DFT results

Formula & Symmetry & System & Method & Result \\
\hline
MnPt$_4$Cu$_4$ & I4/mmm & - & r²SCAN & magnetic moment on the manganese atom 3.90 μB; magnetic moment on the platinum atom 0.11 μB; magnetic moment on the copper atom 0.05 μB \\
SnPtS$_4$ & I4$_1$md & using the TiPtS$_4$ cell parameters & HSE06 & mean density of states in a window of roughly ±0.4 eV centred on E$_F$ 0.116 states/eV per atom \\